Simulation summary

compound, space group, theory, remark, result
CuHgAlSe3, #20, r²SCAN+rVV10, -, unit-cell volume (24 atoms) 568.1 Å³
Bi2O2S, #139, MACE-MPA-0 (machine-learned potential), -, cell volume (10 atoms) 178.9 Å³; volume per atom 17.89 Å³
AuSiP, #9, r²SCAN+D4, -, unit cell volume (Z = 4) 224.2 Å³; volume per atom 18.68 Å³
In7Zn2, #162, HSE, -, cell volume (Z = 1) 220.0 Å³; volume per atom 24.44 Å³
ZrO2, #85, r²SCAN, -, volume of the unit cell 328.5 Å³; number of atoms in the cell 30
Cd6Zn6S9Te2Se, #157, r²SCAN, -, unit-cell volume (24 atoms) 580.3 Å³; volume per atom 24.18 Å³
Ba2SrCaC4O12, #6, GGA-PBEsol, -, cell volume V 274.9 Å³; number of formula units Z 1
BaCaSiO4, Pnma, r²SCAN, -, unit cell volume 411.9 Å³; number of atoms in the cell 28
BaPt2Cd, #166, LDA, -, "volume of the conventional unit cell (hexagonal axes, 12 atoms) 295.0 Å³; volume per atom 24.58 Å³"
Ti3YN, #221, SevenNet-l3i5 (machine-learned potential), -, conventional cell volume (5 atoms) 82.18 Å³
ordered Hf0.25Ti0.75Si2, #38, GGA-PBE, -, unit cell volume (24 atoms) 357.3 Å³
LaCuNb2O7Br, P4/mmm, PET-OMat-S (machine-learned potential), -, unit cell volume (12 atoms) 183.8 Å³; volume per atom 15.31 Å³
Si5CGe4, #160, GGA-PBEsol, -, "unit cell volume (hexagonal axes, Z = 3) 571.4 Å³"
MgZn4Se2Te3, R3m, GGA-PBEsol, -, volume of the conventional unit cell (hexagonal axes) 797.6 Å³; number of formula units Z 3; volume per atom 26.59 Å³
Nb3Co4Ag, #12, r²SCAN, doubtful, volume of the conventional unit cell (Z = 2) 226.7 Å³
BaCu, #194, MACE-MPA-0 (machine-learned potential), -, unit-cell volume (8 atoms) 296.2 Å³
Mg14HgFeSi8O32, #2, r²SCAN+U, -, volume of the unit cell (56 atoms) 592.5 Å³
Cu3Se2, #113, PET-OMat-S (machine-learned potential), -, volume of the conventional unit cell 176.6 Å³; number of atoms in the cell 10
weberite-type Y3TaO7, #20, r²SCANh, -, cell volume V (44 atoms) 582.1 Å³; volume per atom 13.23 Å³
C2H8N4O3, #14, r²SCAN+D4, -, unit-cell volume (Z = 4) 568.6 Å³; volume per atom 8.362 Å³
Ti6Al2C, #189, HSE, -, unit-cell volume 133.5 Å³; number of atoms in the cell 9
RuMn2Al3, #123, GGA-PBEsol, -, unit-cell volume 76.91 Å³; number of formula units Z 1
ZnSnS2, #62, r²SCAN, -, unit-cell volume 366.4 Å³; number of atoms in the cell 16
ThTe, P63/mmc, r²SCAN+rVV10, -, unit-cell volume (Z = 2) 124.9 Å³